Ag2CdGeSe2Te2 [C2, no. 5]; r2SCAN+SOC; conventional cell volume 466.8 Å³; number of atoms in the cell 16
Na3ScCl6 [P1, no. 1]; r2SCAN+rVV10; unit cell volume (Z = 4) 978.8 Å³
Y2AgGa [P4/mmm, no. 123]; GGA-PBE; unit-cell volume 94.27 Å³; number of formula units Z 1; volume per atom 23.57 Å³
ordered Cd0.5Zn0.5Sb2 [P21/c, no. 14]; r2SCAN+rVV10; cell volume (24 atoms) 785.5 Å³
TaMn2Pd9 [P4/mmm, no. 123]; r2SCAN meta-GGA; unit cell volume (Z = 1) 180.0 Å³
Ca3PbS4 [Pmmm, no. 47]; r2SCAN meta-GGA; unit cell volume 193.2 Å³; number of formula units Z 1
Zr2PdAl2 [P4/mbm, no. 127]; GGA-PBEsol; volume of the unit cell 180.8 Å³; number of formula units Z 2
Na8Bi7SbO24 [R3, no. 146]; HSE06 hybrid DFT; volume of the conventional unit cell (hexagonal axes, Z = 3) 1705 Å³; volume per atom 14.21 Å³